{"formula": "Cd(HF2)2", "sg": "Fddd, #70", "xc": "r2SCAN+rVV10", "net magnetic moment [μB per formula unit]": 0.00}
{"formula": "MnFeCo4Ga2", "sg": "P4/mmm, #123", "xc": "LDA", "remark": "another spin order may be lower", "total spin moment per formula unit [μB]": 9.03}
{"formula": "Cs2LiRhCl6", "sg": "P-3m1, #164", "xc": "r2SCAN+rVV10", "total spin moment [μB/formula unit]": 0.00}
{"formula": "MgNi2Sn2", "sg": "P-3m1, #164", "xc": "r²SCAN", "net moment per formula unit [μB]": 0.00}
{"formula": "CaCO2(SO4)", "sg": "C2, #5", "xc": "r²SCAN", "total spin moment per formula unit [μB]": 0.00}
{"formula": "FeIr3", "sg": "I4/mmm, #139", "xc": "OFR2", "net magnetic moment [μB per formula unit]": 3.16}
{"formula": "MAX-phase Mo2GaC", "xc": "r²SCAN", "magnetic moment [μB/formula unit]": 0.00}
{"formula": "MgZr2SnO6", "sg": "P21/c, #14", "xc": "r2SCAN+rVV10", "net moment per formula unit [μB]": 0.00}
{"formula": "IrTe2 (iridium ditelluride)", "sg": "P2/m, #10", "xc": "vdW-DF-cx", "magnetic moment [μB/formula unit]": 0.00}
{"formula": "Li4TcRhSi2", "sg": "P-4m2, #115", "xc": "r²SCAN", "magnetic moment [μB per formula unit]": 0.00}
{"formula": "Cs3Li2CeBr8", "sg": "P-3m1, #164", "xc": "r2SCAN+U", "total magnetic moment per formula unit [μB]": 1.00}
{"formula": "Sr2OsH6", "sg": "Fm-3m", "xc": "r²SCAN", "total magnetic moment per formula unit [μB]": 0.00}
{"formula": "Rb8Li8Mg7CoO16", "sg": "Cm", "xc": "r²SCAN", "remark": "the magnetic order is undecided", "net moment per formula unit [μB]": 3.00}
{"formula": "Li3MoF5", "sg": "Cm, #8", "xc": "r2SCAN+U", "net magnetic moment [μB per formula unit]": 0.00}
{"formula": "SrIn2O4 (strontium indium oxide)", "sg": "P63, #173", "xc": "r2SCANh", "magnetic moment per formula unit [μB]": 0.00}
{"formula": "CrFe2Ni9", "sg": "P4/mmm, #123", "xc": "MGGAC", "net moment per formula unit [μB]": 14.83}